Calculated properties

At the r²SCAN level, hexagonal NaPd6Si4 (space group P-6m2) shows a width of hyperbolic range of 0.00 eV and a mean interband ε2 from 800 to 2500 nm of 41. According to r²SCAN, LaPd3Pt2 (space group P6/mmm) has a width of hyperbolic range of 0.00 eV and a mean interband ε2 from 800 to 2500 nm of 33. At the r²SCAN level, orthorhombic Mg5Tl2 (space group Ibam) shows a width of hyperbolic range of 0.00 eV and a mean interband ε2 from 800 to 2500 nm of 45. According to r²SCAN, orthorhombic Au2InBi (space group Pmmn) has a width of hyperbolic range of 0.00 eV and a mean interband ε2 from 800 to 2500 nm of 65. At the r²SCAN level, tetragonal Sc2MgPd4Al (space group P4/mmm) shows a width of hyperbolic range of 0.00 eV and a mean interband ε2 from 800 to 2500 nm of 24. At the r²SCAN level, Ca2Ni3CuSi4 (space group P-4m2) shows a width of hyperbolic range of 0.00 eV and a mean interband ε2 from 800 to 2500 nm of 34. According to r²SCAN, Ba3Mg3Ag8 (space group Immm) has a width of hyperbolic range of 0.00 eV and a mean interband ε2 from 800 to 2500 nm of 41. According to r²SCAN, tetragonal LaHfCu (space group P4/nmm) has a width of hyperbolic range of 0.00 eV and a mean interband ε2 from 800 to 2500 nm of 37.